Calculated properties

Cs2NaCrBr6 (P-3m1)
functional: r²SCAN+U+rVV10
energy above hull: 6 meV/atom
density: 4.20 g/cm³

cubic CsAg₃HfS₄ (P4̄3m)
functional: r²SCAN+rVV10
energy above hull: 110 meV/atom
cohesive energy: 4.11 eV/atom
density: 4.86 g/cm³
formation energy with spin-orbit coupling: -0.858 eV/atom

Rb2USnS4 (P2/m)
functional: r²SCAN+rVV10
energy above hull: 3 meV/atom
cohesive energy: 4.34 eV/atom
density: 4.80 g/cm³
formation energy with spin-orbit coupling: -1.399 eV/atom

cubic TlAg₃ZrSe₄ (P4̄3m)
functional: r²SCAN+rVV10
energy above hull: 101 meV/atom
cohesive energy: 3.77 eV/atom
density: 5.85 g/cm³
formation energy with spin-orbit coupling: -0.567 eV/atom

CsCaCuCl4 (P21/m)
functional: r²SCAN+rVV10
energy above hull: 45 meV/atom
cohesive energy: 3.83 eV/atom
density: 3.37 g/cm³

half-Heusler ErAuSn (F4̄3m)
functional: DFT-r2SCAN
remark: 4f levels left out
energy above hull: 0.0 meV/atom
density: 10.96 g/cm³
formation energy with spin-orbit coupling: -0.966 eV/atom

trigonal CaSn₂Se₃ (P3̄m1)
functional: r²SCAN+rVV10
energy above hull: 69 meV/atom
cohesive energy: 3.90 eV/atom
density: 5.29 g/cm³
formation energy with spin-orbit coupling: -1.020 eV/atom

monoclinic NH₄VO₂(SO₄)·3H₂O (P2₁)
functional: r²SCAN+rVV10
energy above hull: 10 meV/atom
cohesive energy: 4.10 eV/atom
density: 2.22 g/cm³

hexagonal Ba(ClO₄)₂·3H₂O (P6₃/m)
functional: DFT-r2SCAN
energy above hull: 47 meV/atom
cohesive energy: 3.38 eV/atom
density: 2.94 g/cm³
expt.: density 2.87 g/cm³

monoclinic PbMgBr₄ (P2/m)
functional: r²SCAN+rVV10
energy above hull: 48 meV/atom
cohesive energy: 3.14 eV/atom
density: 4.95 g/cm³
formation energy with spin-orbit coupling: -1.286 eV/atom

Li2SrHfF8 (I-4)
functional: DFT-r2SCAN
energy above hull: 5 meV/atom
cohesive energy: 5.38 eV/atom
density: 4.94 g/cm³
formation energy with spin-orbit coupling: -3.846 eV/atom

NaCuSnO3 (Pnma)
functional: DFT-r2SCAN
energy above hull: 67 meV/atom
cohesive energy: 4.28 eV/atom
density: 5.14 g/cm³
formation energy with spin-orbit coupling: -1.487 eV/atom

monoclinic Ba₆TeSe₅ (C2/m)
functional: r²SCAN+rVV10
energy above hull: 11 meV/atom
cohesive energy: 4.78 eV/atom
density: 5.00 g/cm³
formation energy with spin-orbit coupling: -2.336 eV/atom

monoclinic TlSrO₂Br (P2₁/m)
functional: r²SCAN+rVV10
energy above hull: 75 meV/atom
cohesive energy: 4.04 eV/atom
density: 5.53 g/cm³
formation energy with spin-orbit coupling: -1.732 eV/atom

orthorhombic CeCuInS₃ (Cmcm)
functional: DFT-r2SCAN
energy above hull: 126 meV/atom
cohesive energy: 4.40 eV/atom
density: 4.81 g/cm³

C26H32N2 (P-1)
functional: r²SCAN+rVV10
energy above hull: 129 meV/atom
cohesive energy: 4.81 eV/atom
density: 1.26 g/cm³

monoclinic YBiBr₆ (C2)
functional: r²SCAN+rVV10
energy above hull: 0.0 meV/atom
cohesive energy: 3.45 eV/atom
density: 4.63 g/cm³
formation energy with spin-orbit coupling: -1.423 eV/atom

monoclinic Ca₃La₂UP₆ (C2/m)
functional: r²SCAN+rVV10
energy above hull: 51 meV/atom
cohesive energy: 4.98 eV/atom
density: 4.54 g/cm³
formation energy with spin-orbit coupling: -1.461 eV/atom

3R-molybdenum sulfide selenide (R3m)
functional: r²SCAN+rVV10
energy above hull: 7 meV/atom
cohesive energy: 4.79 eV/atom
density: 5.96 g/cm³

monoclinic CuNiFe₄O₈ (C2/m)
functional: r²SCAN+U
energy above hull: 20 meV/atom
density: 5.36 g/cm³
expt.: Cu0.5Ni0.5Fe2O4 (alloy, spinel, Fd-3m): density 5.36 g/cm³ (ceramic, 298 K, X-ray density, X-ray diffraction)

tetragonal CsSb₄Cl₁₃ (I4̄)
functional: r²SCAN+rVV10
energy above hull: 0.0 meV/atom
cohesive energy: 2.87 eV/atom
density: 3.38 g/cm³
formation energy with spin-orbit coupling: -1.255 eV/atom

Tl2HgNpCl6 (R3)
functional: r²SCAN+rVV10
energy above hull: 104 meV/atom
cohesive energy: 3.37 eV/atom
density: 5.00 g/cm³
formation energy with spin-orbit coupling: -1.494 eV/atom

monoclinic ordered Sr₀.₂₅Ca₀.₇₅TiO₃ (Pm)
functional: DFT-r2SCAN
energy above hull: 11 meV/atom
cohesive energy: 6.48 eV/atom
density: 4.32 g/cm³

triclinic Sm(IO₃)₃·2H₂O (P1̄)
functional: r²SCAN+rVV10
remark: 4f levels left out
energy above hull: 0.0 meV/atom
density: 4.96 g/cm³
formation energy with spin-orbit coupling: -1.099 eV/atom